ZnInAlSe2S2 (space group C2) by r2SCAN+rVV10 => mixing energy relative to ZnInAlS4 and ZnInAlSe4 in the I-4 structure 4.015 meV per atom